Computed values

HSE06 run on Cr2GeO5 in C2/c finished: average altermagnetic splitting ⟨ΔE⟩ from HSE06 = 0.067 eV